Simulation summary

## KAlF2Cl2 in P4/mmm
HSE03 results
cell volume: 110.6 Å³
number of formula units Z: 1
volume per atom: 18.43 Å³

## BaLi4Sb2 in No. 166
GGA-PBEsol results
cell volume (hexagonal axes): 506.1 Å³
number of formula units Z: 3

## NaYTe4O10 in P42/nbc
r²SCAN results
cell volume (Z = 4): 1085 Å³

## K2SrSn4 in No. 160
GGA-PBE results
cell volume (hexagonal axes): 792.1 Å³
number of atoms in the cell: 21

## ZrPtGe in No. 216
r²SCAN results
cell volume: 234.8 Å³
number of atoms in the cell: 12

## TcAu2Tl5 in P321
r²SCAN results
cell volume: 1876 Å³
number of atoms in the cell: 72

## PdPtCu in No. 156
r²SCAN results
cell volume: 42.12 Å³
number of formula units Z: 1
volume per atom: 14.04 Å³

## In2AlAs3 in No. 44
GGA-PBEsol results
cell volume: 315.3 Å³
number of atoms in the cell: 12

## RhPtCu2 in No. 12
r²SCAN results
cell volume: 105.7 Å³
number of atoms in the cell: 8
volume per atom: 13.21 Å³

## alpha-WB in I41/amd
revPBE+D3 results
cell volume: 162.1 Å³
number of formula units Z: 8
volume per atom: 10.13 Å³

## LiCoBO3 in No. 9
r²SCAN results
cell volume (24 atoms): 246.2 Å³

## MnRhNiZn in No. 47
r²SCAN results
cell volume (Z = 1): 51.43 Å³